Simulation summary

At the r2SCAN+rVV10 level, rubidium dysprosium magnesium telluride (RbDyMgTe3) (No. 63) (remark: 4f levels left out) shows a theoretical band-gap energy of 1.97 eV.
According to HSE06 hybrid DFT, Ca2AuAs (Amm2) has a theoretical band-gap energy of 0.00 eV.
At the LAK level, ZrTiC (P-62m) shows a theoretical band-gap energy of 0.00 eV.
According to HSE06 hybrid DFT, PoSe3 (No. 229) (biaxially strained by +2.25% in the (001) plane) has a theoretical band-gap energy of 0.00 eV.
At the HSE06 hybrid DFT level, calcium gallium antimonide (CaGaSb) (No. 63) shows a theoretical band-gap energy of 0.00 eV.
At the r2SCAN meta-GGA level, cerium protactinium nitride (CePa4N5) (No. 166) shows a theoretical band-gap energy of 0.00 eV.
At the PBEsol+DMFT level, calcium titanium nitride (CaTi2N3) (No. 71) shows a theoretical band-gap energy of 0.00 eV.
At the r2SCAN meta-GGA level, intermetallic Y3In (No. 221) shows a theoretical band-gap energy of 0.00 eV.